{"formula": "AsI₃", "sg": "#19", "xc": "r2SCAN+D4", "calculated band gap [eV]": 2.09, "experiment": "AsI3 (R-3): band gap 2.08 eV (293 K, indirect, optical absorption)"}
{"formula": "CrOsO₄", "sg": "#30", "xc": "r2SCAN+U", "net moment [μB per atom]": 0.00}